First-principles data

Compound	Space group	Theory	Result
FeRh2Pt	I-4m2	r2SCAN meta-GGA	E above hull 40 meV per atom; E_coh 5.48 eV/atom; N(E_F) 0.94 per eV per atom; bare Sommerfeld coefficient 8.84 mJ/(mol K²); mass density 13.66 g/cc; SOC-corrected formation energy -0.170 eV/atom
Mn3Pd12Ag	P4/mmm	r2SCAN meta-GGA	E above hull 8 meV per atom; E_coh 4.14 eV/atom; N(E_F) 0.87 per eV per atom; bare Sommerfeld coefficient 32.8 mJ/(mol K²); mass density 10.71 g/cc
Tl3Bi2MnTe6	C2/m	r2SCAN+rVV10	E above hull 21 meV per atom; E_coh 2.91 eV/atom; N(E_F) 0.32 per eV per atom; bare Sommerfeld coefficient 9.1 mJ/(mol K²); mass density 7.92 g/cc; SOC-corrected formation energy -0.293 eV/atom
FeCo3	I4/mmm	r2SCAN meta-GGA	E above hull 101 meV per atom; E_coh 4.72 eV/atom; N(E_F) 0.58 per eV per atom; bare Sommerfeld coefficient 5.48 mJ/(mol K²); mass density 8.74 g/cc
La2PdCuGe2	P-6m2	r2SCAN meta-GGA	E above hull 12 meV per atom; E_coh 4.81 eV/atom; N(E_F) 0.36 per eV per atom; bare Sommerfeld coefficient 5.16 mJ/(mol K²); mass density 7.23 g/cc
Li3Cu4CoO8	C2/m	r2SCAN+U	E above hull 50 meV per atom; N(E_F) 0.26 per eV per atom; bare Sommerfeld coefficient 9.6 mJ/(mol K²); mass density 5.37 g/cc
BaSn2	P-3m1	r2SCAN meta-GGA	E above hull 0.0 meV per atom; E_coh 3.55 eV/atom; N(E_F) 0.04 per eV per atom; bare Sommerfeld coefficient 0.24 mJ/(mol K²); mass density 5.77 g/cc; SOC-corrected formation energy -0.699 eV/atom
Ba2CaMg16	R3m	r2SCAN meta-GGA	E above hull 14 meV per atom; E_coh 1.83 eV/atom; N(E_F) 0.54 per eV per atom; bare Sommerfeld coefficient 23.9 mJ/(mol K²); mass density 2.24 g/cc
CaMgAuAl	C2/m	r2SCAN meta-GGA	E above hull 22 meV per atom; E_coh 3.27 eV/atom; N(E_F) 0.39 per eV per atom; bare Sommerfeld coefficient 3.64 mJ/(mol K²); mass density 5.45 g/cc; SOC-corrected formation energy -0.587 eV/atom
CaCo2B2	Fddd	r2SCAN meta-GGA	E above hull 33 meV per atom; E_coh 5.10 eV/atom; N(E_F) 0.20 per eV per atom; bare Sommerfeld coefficient 2.40 mJ/(mol K²); mass density 5.00 g/cc
La4Rh3Bi8	P-4m2	r2SCAN+rVV10	E above hull 50 meV per atom; E_coh 4.40 eV/atom; N(E_F) 0.71 per eV per atom; bare Sommerfeld coefficient 25.2 mJ/(mol K²); mass density 9.96 g/cc; SOC-corrected formation energy -0.732 eV/atom
La2Cu3ZnSn4	P-4m2	r2SCAN meta-GGA	E above hull 0.0 meV per atom; E_coh 3.92 eV/atom; N(E_F) 0.28 per eV per atom; bare Sommerfeld coefficient 6.6 mJ/(mol K²); mass density 7.67 g/cc; SOC-corrected formation energy -0.510 eV/atom
BaSrAu2Sb2	P-3m1	r2SCAN+rVV10	E above hull 0.0 meV per atom; E_coh 3.93 eV/atom; N(E_F) 0.03 per eV per atom; bare Sommerfeld coefficient 0.42 mJ/(mol K²); mass density 8.21 g/cc; SOC-corrected formation energy -1.036 eV/atom
Hf6IrAl2	P-62m	r2SCAN meta-GGA	E above hull 12 meV per atom; E_coh 6.32 eV/atom; N(E_F) 0.88 per eV per atom; bare Sommerfeld coefficient 18.54 mJ/(mol K²); mass density 12.12 g/cc; SOC-corrected formation energy -0.496 eV/atom
YRhAl	Pnma	r2SCAN meta-GGA	E above hull 0.0 meV per atom; E_coh 5.34 eV/atom; N(E_F) 0.55 per eV per atom; bare Sommerfeld coefficient 3.90 mJ/(mol K²); mass density 6.35 g/cc
PtIn7GeO8	F-43m	r2SCAN meta-GGA	E above hull 27 meV per atom; E_coh 4.42 eV/atom; N(E_F) 0.19 per eV per atom; bare Sommerfeld coefficient 7.7 mJ/(mol K²); mass density 7.47 g/cc; SOC-corrected formation energy -1.529 eV/atom
Pd9Pt2Bi	P4/mmm	r2SCAN meta-GGA	E above hull 26 meV per atom; E_coh 4.30 eV/atom; N(E_F) 1.00 per eV per atom; bare Sommerfeld coefficient 28.4 mJ/(mol K²); mass density 13.72 g/cc; SOC-corrected formation energy -0.073 eV/atom
Sr5Ca24	I-43m	r2SCAN meta-GGA	E above hull 37 meV per atom; E_coh 2.00 eV/atom; N(E_F) 1.23 per eV per atom; bare Sommerfeld coefficient 84.1 mJ/(mol K²); mass density 1.75 g/cc
CaRu2GeC	Cmcm	r2SCAN meta-GGA	E above hull 49 meV per atom; E_coh 5.59 eV/atom; N(E_F) 0.71 per eV per atom; bare Sommerfeld coefficient 8.40 mJ/(mol K²); mass density 6.90 g/cc
Ca4PdZn3	Pmm2	r2SCAN meta-GGA	E above hull 6 meV per atom; E_coh 2.49 eV/atom; N(E_F) 0.66 per eV per atom; bare Sommerfeld coefficient 12.48 mJ/(mol K²); mass density 3.78 g/cc
BaSr5Zn4	P4/mmm	r2SCAN meta-GGA	E above hull 38 meV per atom; E_coh 1.82 eV/atom; N(E_F) 0.76 per eV per atom; bare Sommerfeld coefficient 17.9 mJ/(mol K²); mass density 3.98 g/cc
IrPt2	I4/mmm	r2SCAN meta-GGA	E above hull 82 meV per atom; E_coh 6.08 eV/atom; N(E_F) 1.74 per eV per atom; bare Sommerfeld coefficient 12.27 mJ/(mol K²); mass density 21.58 g/cc; SOC-corrected formation energy 0.077 eV/atom
La8IrGa3	P63mc	r2SCAN meta-GGA	E above hull 0.0 meV per atom; E_coh 4.48 eV/atom; N(E_F) 0.53 per eV per atom; bare Sommerfeld coefficient 15.1 mJ/(mol K²); mass density 6.93 g/cc; SOC-corrected formation energy -0.555 eV/atom
Ag2TeSe	P1	r2SCAN+rVV10	E above hull 96 meV per atom; E_coh 2.88 eV/atom; N(E_F) 0.53 per eV per atom; bare Sommerfeld coefficient 4.96 mJ/(mol K²); mass density 6.74 g/cc; SOC-corrected formation energy 0.004 eV/atom
Fe3Pd2Pt2	C2/m	r2SCAN meta-GGA	E above hull 51 meV per atom; E_coh 5.01 eV/atom; N(E_F) 0.61 per eV per atom; bare Sommerfeld coefficient 10.08 mJ/(mol K²); mass density 12.99 g/cc; SOC-corrected formation energy -0.203 eV/atom
SrAu4Zn	C2/m	r2SCAN meta-GGA	E above hull 52 meV per atom; E_coh 3.30 eV/atom; N(E_F) 0.32 per eV per atom; bare Sommerfeld coefficient 4.56 mJ/(mol K²); mass density 12.31 g/cc; SOC-corrected formation energy -0.477 eV/atom
NiSe5	Cmmm	r2SCAN+rVV10	E above hull 111 meV per atom; E_coh 3.13 eV/atom; N(E_F) 0.20 per eV per atom; bare Sommerfeld coefficient 2.82 mJ/(mol K²); mass density 5.89 g/cc
CsCuCmS3	Cmcm	r2SCAN+rVV10	E above hull 27 meV per atom; E_coh 4.51 eV/atom; N(E_F) 0.51 per eV per atom; bare Sommerfeld coefficient 1.46 ×10⁻⁴ k_B/K per atom; mass density 5.68 g/cc; net magnetic moment 6 μB per formula unit
La2N	R-3m	r2SCAN+rVV10	E above hull 27 meV per atom; E_coh 5.47 eV/atom; N(E_F) 0.32 per eV per atom; bare Sommerfeld coefficient 2.25 mJ/(mol K²); mass density 6.19 g/cc
Zr5Ga2Sb	I4/mcm	r2SCAN meta-GGA	E above hull 25 meV per atom; E_coh 5.26 eV/atom; N(E_F) 0.95 per eV per atom; bare Sommerfeld coefficient 17.92 mJ/(mol K²); mass density 7.14 g/cc; SOC-corrected formation energy -0.674 eV/atom
Ta4SiC2As	P-6m2	r2SCAN meta-GGA	E above hull 49 meV per atom; E_coh 7.44 eV/atom; N(E_F) 0.23 per eV per atom; bare Sommerfeld coefficient 4.32 mJ/(mol K²); mass density 12.64 g/cc; SOC-corrected formation energy -0.611 eV/atom
Mg3NiIn	Pmma	r2SCAN meta-GGA	E above hull 70 meV per atom; E_coh 2.52 eV/atom; N(E_F) 0.32 per eV per atom; bare Sommerfeld coefficient 3.75 mJ/(mol K²); mass density 4.26 g/cc